Calculations on MnNi2O24P6V3 (P1) with r2SCAN+U yield an electric field gradient Vzz at Mn of -8.63 ×10²¹ V/m², an asymmetry parameter of the electric field gradient at Mn of 0.47, a modulus of the manganese nuclear quadrupole coupling e²Qq/h of 68.9 MHz and a highest nuclear quadrupole resonance frequency of manganese of 19.9 MHz. With r2SCAN meta-GGA, we obtain for BCTa4 (P2/m) a n(Ta 5d) per atom summed over filled states of 3.8, an occupied Ta 5d band centre relative to EF of -2.49 eV, a n(B 2p) per atom summed over filled states of 2.6, an occupied B 2p band centre relative to EF of -3.12 eV, a n(C 2p) per atom summed over filled states of 3.3 and an occupied C 2p band centre relative to EF of -4.35 eV. With HSE06 hybrid DFT, we obtain for rock-salt ZnO (Fm-3m) (-1% uniaxial strain along [001]) a frequency of the lowest Γ-point optical mode (negative values denote imaginary frequencies) of 220.5 cm^-1. With r2SCAN meta-GGA, we obtain for the (0001) surface of titanium mercury carbide Ti5Hg2C3 (R-3m) a surface energy σ of 1.7 J m⁻². With r2SCAN meta-GGA, we obtain for Si on Ga's site next to a vacancy of P in zinc-blende GaP (F-43m) (remark: Si_Ga–v_P can rearrange into a lower defect) a metastable (+1/+2) double donor level above the valence band of 0.59 eV and a metastable (0/+1) donor level above the valence band of 0.54 eV. With r2SCAN meta-GGA, we obtain for Ti2MnCo3 intermetallic (Cmmm) a calculated band gap of 0.0 eV. With r2SCAN meta-GGA, we obtain for CaCu6In6 (Immm) a mean Bader effective charge QB of Ca of 1.31 e, a mean Bader effective charge QB of Cu of -0.26 e and a mean Bader effective charge QB of In of 0.04 e. With HSE06 hybrid DFT, we obtain for the strontium tin telluride SrSn2Te3 (P-3m1) a calculated lowest direct bandgap of 1.069 eV. With r2SCAN meta-GGA, we obtain for NiCuSn2 intermetallic (Pmma) a plasma energy of 5.83 eV, a r.m.s. Fermi speed of 7.44 ×10⁵ m/s, a ρλ of 11.3 ×10⁻¹⁶ Ω m², a smallest principal plasma frequency of 4.91 eV, a maximum plasma frequency of 6.52 eV and a product of bulk resistivity and mean free path (ρ0λ) along the optimal axis of 9.19 ×10⁻¹⁶ Ω m². Calculations on the lanthanum telluride La2Te5 (Cmcm) with r2SCAN+rVV10 yield an avg. Im ε_inter for λ from 800 to 2500 nm of 7.3. Calculations on URh6Si4 (P-6m2) with r2SCAN meta-GGA yield an absolute local spin moment on U including SOC of 1.88 μB and a total spin magnetic moment with spin-orbit coupling of 1.98 μB per formula unit. With TASK, we obtain for the indium gallium telluride InGaTe3 (Cc) a calculated direct–fundamental bandgap difference (TASK) of 0.11 eV. With r2SCAN meta-GGA, we obtain for the 193Ir Mössbauer spectrum of Y2Ni4IrGa3 (P-4m2) an Ir isomer shift δ (vs. Ir metal) of 0.93 mm/s. With r2SCAN meta-GGA, we obtain for amorphous Ga0.8Hf0.2O1.6 on GaN (remark: a learned potential made the glass) a density of the insulating layer of 5.862 g/cc and a high-frequency dielectric constant of the insulator of 3.481. With r2SCAN+rVV10, we obtain for P213 CoSi(110) on Fm-3m BaF2(110), fit 2 a minimum atom–atom distance between film and substrate of 1.74 Å and an interface dipole potential step ΔV of 2.63 eV. Calculations on a Ni-on-Li substitution (NiLi) (site 1 of 3) in beta-Li3O4Ta (C2/c) (1 in 12) with PBEsol+DMFT yield a maximum dynamically screened moment of a d shell in the paramagnetic state of 0.964 μB and a largest unscreened (instantaneous) d-shell local moment of 1.033 μB. With r2SCAN with HSE06 band edges, we obtain for a W-on-Y antisite defect (WY) in yttrium tungsten oxide Y2WO6 (P212121) (site 4a at 0.02 0.1 0.47) a number of unpaired electrons in the -3 charge state of 0.00. With r2SCAN meta-GGA, we obtain for Ag2O4Se (Fddd) a mean phonon frequency ⟨ω⟩ for Ag atoms of 77 cm^-1, a mean phonon frequency ⟨ω⟩ for Se atoms of 319 cm^-1 and a mean phonon frequency ⟨ω⟩ for O atoms of 406 cm^-1. Calculations on LiCa2C3H (P4/mbm) with r2SCAN + SOC yield an intrinsic a-axis thermopower at 900 K of 452 μV/K and an intrinsic Seebeck coefficient along the c axis at 900 K of -362 μV/K. Calculations on tarapacaite (CrK2O4) with r2SCAN meta-GGA yield a r2SCAN band gap without spin-orbit coupling of 3.34 eV. With HSE06 + SOC, we obtain for p-type conduction in CsIO3 (R3m) a Seebeck coefficient (1e+18 cm⁻³ doping, 300 K) of 502 μV/K, a Seebeck coefficient (1e+19 cm⁻³ doping, 300 K) of 306 μV/K, a Seebeck coefficient (1e+20 cm⁻³ doping, 300 K) of 128 μV/K and a Seebeck coefficient (1e+21 cm⁻³ doping, 300 K) of 36 μV/K. With r2SCAN meta-GGA, we obtain for Hf2CrAuC (P4/mmm) (at 4 GPa) a frequency of the lowest Γ-point optical mode (negative values denote imaginary frequencies) of 88.18 cm^-1. Calculations on Zr2Pt9Zn intermetallic (P4/mmm) with r2SCAN meta-GGA yield a R(450 nm) of 61 %, a R(550 nm) of 61 %, a R(633 nm) of 60 % and a R(650 nm) of 60 %. With r2SCAN meta-GGA, we obtain for FePd5Pt6 intermetallic (Cmmm) a minimum palladium–platinum bond distance d_min of 2.69 Å, a minimum iron–platinum bond distance d_min of 2.72 Å and a minimum Pd–Pd interatomic distance of 2.74 Å.